Al4 Au3 Mg1 Sr2 (space group C222, no. 21), Tl incorporated on the Al sublattice (site 1 of 3), 1 in 12 by HSE → N(E) within ~0.4 eV of EF 0.411 states/eV per atom
tetragonal FeSi₂, vanadium incorporated on the Si sublattice, 1 in 16 by TASK → N(E) within ~0.4 eV of EF 0.469 states/eV per atom
As1 Ni1 V1 (space group Pnma, no. 62) by HSE → N(E) within ~0.4 eV of EF 0.391 states/eV per atom
Al1 Cu3 Te4 (space group P4̄3m, no. 215), Co incorporated on the Al sublattice, 1 in 4 by GGA-PBEsol → N(E) within ~0.4 eV of EF 0.453 states/eV per atom